DFT results

- rhombohedral Sb4Te2S in R-3m: Meep, on r2SCAN+D4 wire-grid polarizer extinction ratio at 248 nm 18.3 dB, wire-grid polarizer transmittance at 248 nm 48 %
- ThPt2CdBi2 in I-42d: Meep, on r2SCAN+rVV10 wire-grid polarizer extinction ratio at 248 nm 32.2 dB, wire-grid polarizer transmittance at 248 nm 46 %
- monoclinic GeV2O7 in C2/c: Meep, on r2SCAN+U with the gap of HSE06 wire-grid polarizer extinction ratio at 248 nm 45.4 dB, wire-grid polarizer transmittance at 248 nm 42 %